Simulation summary

RuO<sub>2</sub> (No. 136) by r2SCAN+rVV10 -> spin moment of Ru 0.73 μB